formula & space group & theory & result \\
\hline
Ca1 N5 Zr4 & I4/m & r2SCAN & unit cell volume 247.0 Å³; number of formula units Z 2 \\
Mo1 Nb3 O8 & Cmmm & r2SCAN & volume of the unit cell (24 atoms) 282.0 Å³; volume per atom 11.75 Å³ \\
silver arsenate & P$\bar{4}$3n & LDA & unit cell volume 217.9 Å³; number of atoms in the cell 16 \\
InAl4As4Sb & R3m & PET-OMat-S (machine-learned potential) & unit-cell volume (hexagonal axes) 778.3 Å³; number of formula units Z 3; volume per atom 25.94 Å³ \\